Simulation summary

* monolayer HfSe2 on Sn(101): r2SCAN+rVV10 unrelaxed interfacial cleavage energy 0.389 J m-2, vertical distance between the monolayer and the surface 3.09 Å, work function Φ of the contact 4.17 eV, vacuum level shift on adding the 2D layer 0.759 eV
* K3Nd(PO4)2 (space group P21/m): r2SCAN meta-GGA average partial charge on potassium by Bader partitioning 0.87 e, average partial charge on neodymium by Bader partitioning 2.33 e, average partial charge on phosphorus by Bader partitioning 3.85 e, average partial charge on oxygen by Bader partitioning -1.58 e
* double perovskite Sr2YTaO6, at T = 300 K: r2SCAN meta-GGA κ_lat 3.1 W m⁻¹ K⁻¹, isotopically pure lattice thermal conductivity 3.1 W m⁻¹ K⁻¹, lattice thermal conductivity at a grain size of 100 nm 2.4 W m⁻¹ K⁻¹, thermal diffusivity due to phonons 1.3 mm²/s, constant-volume heat capacity 2.41 MJ/(m³ K), Cv-weighted anharmonic phonon linewidth as % of frequency 3.1
* CaLaIn2 (space group Fm-3m): r2SCAN meta-GGA bulk modulus 45 GPa